{"compound": "F₂MgSSr", "space_group": "P4mm, No. 99", "method": "MS2", "conventional cell volume [Å³]": 87.68, "number of atoms in the cell": 5}
{"compound": "BaO₆SrTi₂", "space_group": "R3m, No. 160", "method": "PBE", "conventional cell volume (hexagonal axes, 30 atoms) [Å³]": 385.3}
{"compound": "Mn₃NiS₆", "space_group": "R3̄, No. 148", "method": "PET-OMat-S (machine-learned potential)", "conventional cell volume (hexagonal axes, 30 atoms) [Å³]": 477.5, "volume per atom [Å³]": 15.92}
{"compound": "Bi₂Ge₃O₉", "space_group": "P6₃/m, No. 176", "method": "r2SCANh", "unit cell volume (Z = 2) [Å³]": 418.6}
{"compound": "Ti4WRu3", "space_group": "P4/mmm", "method": "r2SCAN", "unit-cell volume (Z = 1) [Å³]": 118.3}
{"compound": "Mg₂STe", "space_group": "P3m1, No. 156", "method": "PET-OMat-S (machine-learned potential)", "volume of the unit cell [Å³]": 341.0, "number of atoms in the cell": 12}
{"compound": "V5W2Fe", "space_group": "I4/mmm", "method": "r2SCAN", "unit cell volume (16 atoms) [Å³]": 219.5}
{"compound": "IrV₈", "space_group": "I4/mmm, No. 139", "method": "r2SCAN", "cell volume V [Å³]": 239.1, "number of formula units Z": 2}
{"compound": "AuCl₂Rb", "space_group": "C2/m, No. 12", "method": "r2SCAN+rVV10", "unit cell volume (8 atoms) [Å³]": 237.4, "volume per atom [Å³]": 29.68}
{"compound": "KCrF3", "space_group": "I4/mcm", "method": "r2SCAN+U", "unit cell volume (20 atoms) [Å³]": 293.4}
{"compound": "Ti3Ge", "space_group": "I-4", "method": "r2SCAN", "unit cell volume (Z = 8) [Å³]": 535.7}
{"compound": "Be₃₁InPTe₃₁", "space_group": "P1, No. 1", "method": "HSE06", "cell volume (64 atoms) [Å³]": 1435, "volume per atom [Å³]": 22.42}